Simulation summary

## P-31m Ta2N(10-10) on Pnma Sb2S3(100)
r²SCAN+rVV10 with HSE06 band edges results
remark: this method failed a lab check: a barrier's change between two metals on one substrate
n-type barrier height: 1.04 eV
p-type barrier height: 0.74 eV

## silicon (111)–CoGa3 interface
r²SCAN with HSE06 band edges results
remark: this method failed its lab check
n-type barrier height: 0.63 eV
p-type barrier height: 0.49 eV

## GdSi on BP(110)
r²SCAN with HSE06 band edges results
remark: this method failed a lab check: a barrier's change between two contacts on one III–V crystal; this method failed a lab check: a barrier's change between two nitrides or other such compounds on Si or Ge; 4f levels left out
n-type barrier height: 1.38 eV
p-type barrier height: 0.56 eV

## 4H-SiC (000-1)–ScZn12 interface
r²SCAN with HSE06 band edges results
remark: this method failed its lab check
n-type barrier height: 1.86 eV
p-type barrier height: 1.28 eV